Formula; Space group; Case; measured; Method; Remark; Result
AgCdF6Rh; No. 102; -; -; r2SCAN; -; "avg. Bader charge (Ag) 0.84 e; avg. Bader charge (Cd) 1.54 e; avg. Bader charge (Rh) 1.67 e; avg. Bader charge (F) -0.68 e"
Br2F2U; No. 12; -; -; r2SCAN+rVV10 shifted to the HSE06 gap; -; "long-wavelength index of refraction 1.78; optical permittivity ε_opt 3.17; n(589 nm) 1.83; birefringence in the long-wavelength limit 0.309; 589 nm birefringence 0.352; νd 20"
B2F10HY; No. 11; -; -; r2SCAN; -; "avg. Bader charge (Y) 2.49 e; avg. Bader charge (B) 2.53 e; avg. Bader charge (H) 0.77 e; avg. Bader charge (F) -0.83 e"
CaMoO6V; No. 9; -; -; r2SCAN+U; -; "stiffness matrix element C44 44.6 GPa; stiffness matrix element C55 44.7 GPa; stiffness matrix element C66 58.6 GPa; stiffness matrix element C15 15.9 GPa; stiffness matrix element C25 -18.6 GPa; stiffness matrix element C35 1.8 GPa"
CoGe2Y2; No. 12; -; -; r2SCAN; -; "avg. Bader charge (Y) 1.57 e; avg. Bader charge (Co) -0.51 e; avg. Bader charge (Ge) -1.32 e"
V4AlMo3; Fmmm; -; -; OFR2; -; density of electronic states g(E) within roughly 0.2 eV on either side of the Fermi level 0.743 states/eV per atom
S6Si2Sn; No. 15; -; -; r2SCAN; -; "Pugh ratio (K/G) 1.47; vl 4.19 km/s; transverse elastic wave velocity vt 2.50 km/s; mean acoustic wave velocity 2.77 km/s; θD 286 K; minimum lattice thermal conductivity 0.61 W/(m·K)"
CaIr2Al2; P4/nmm; -; -; r2SCAN; -; "free-carrier plasma energy without interband screening 3.97 eV; smallest principal Drude plasma energy ħω_p 2.61 eV; lowest bulk plasmon energy 17.53 eV; opaque-surface solar absorptance α_sol 40 %; VLT (10 nm film) 21 %; hyperbolic bandwidth 0.00 eV"
MoTa2W4; No. 166; -; -; r2SCAN; -; "optical absorption per unit volume of a small spherical particle in water between 400 and 700 nm 11 μm²/μm³; optical absorption per unit volume of a small spherical particle in water between 700 and 1350 nm 4.1 μm²/μm³"
Ga4Ti2Tm; No. 139; -; -; r2SCAN; -; largest local spin moment inside an atomic sphere, neglecting 4f moments 0.73 μB
MgCd2BeS4; I-4; -; -; HSE06; -; total magnetic moment per atom 0.0 μB/atom
SrInBi4; Cmcm; -; -; r2SCAN+rVV10; -; "reflectivity (450 nm) 68 %; reflectivity (550 nm) 69 %; reflectivity (633 nm) 72 %; reflectivity (650 nm) 72 %"
KIO3; R3; -; KIO3 (triclinic, P1): refractive index = 1.828 (single crystal, at 500 nm, middle principal value); r2SCAN shifted to the HSE06 gap; -; "long-wavelength index of refraction 1.86; optical permittivity ε_opt 3.47; n(589 nm) 1.91; birefringence in the long-wavelength limit 0.169; 589 nm birefringence 0.193; νd 23"
GaAs0.375Sb0.625/In0.625Al0.375As heterojunction on a (001) InP substrate; -; -; -; HSE06+SOC; -; "conduction band lineup (second layer measured from the first layer) -0.168 eV; valence band lineup (first layer measured from the second layer) 0.669 eV; calculated band gap of the first layer 0.648 eV; calculated band gap of the second layer 1.149 eV"
Mg3Hg2ZnTe6; Cm; -; -; MACE-MPA-0 (machine-learned potential); -; K0 36 GPa
beta-AgI; No. 186; -; bulk modulus = 24 GPa (β); r2SCAN0; -; K0 28 GPa
CoCu2F6; No. 12; -; -; HSE06; -; "largest sphere-integrated Co moment magnitude 2.63 μB; largest sphere-integrated Cu moment magnitude 0.81 μB"
ZnInCl3; P1; -; -; r2SCAN+rVV10; -; "number of 3d electrons per zinc atom in filled states 10; normalized first moment of the occupied Zn 3d projected density of states about the VBM -6.10 eV; number of 5s electrons per indium atom in filled states 1.9; normalized first moment of the occupied In 5s projected density of states about the VBM -1.80 eV; number of 5p electrons per indium atom in filled states 0.8; number of 3p electrons per chlorine atom in filled states 5.6"
Br8HgK6; No. 148; -; -; r2SCAN+rVV10; -; formation energy from the elements -1.7 eV atom⁻¹
AgI4Tl; No. 82; at p = 3 GPa; -; r2SCAN; -; calculated smallest direct gap 0.797 eV
BiGaSnTe; R3m; -; -; HSE06+D3(BJ); doubtful: it includes the strain energy of another functional's geometry; formation energy from the elements -0.1 eV atom⁻¹
O2P3Sr6; No. 139; -; -; r2SCAN+rVV10; -; "free-carrier plasma energy without interband screening 1.45 eV; smallest principal Drude plasma energy ħω_p 0.54 eV; lowest bulk plasmon energy 0.95 eV; optical transparency window width ΔE above the plasmon 1.47 eV; opaque-surface solar absorptance α_sol 78 %; VLT (10 nm film) 89 %"
Ca4Cu3Zn2P5; P63/mmc; -; -; r2SCAN shifted to the HSE06 gap; -; "calculated absorption edge offset above Eg 1.70 eV; threshold energy for direct absorption of 10 per micrometer 2.54 eV; absorption coefficient at 589 nm from direct transitions 0.39 per μm; photovoltaic efficiency limit of a 0.5 μm film from direct optical transitions 3.3 %"
CoRu5Sn6; No. 12; (001)-plane biaxial strain: -1.2%; -; PBEsol; -; "d_max from Ru to its first coordination shell 2.891 Å; (001) out-of-plane strain 1.560 %"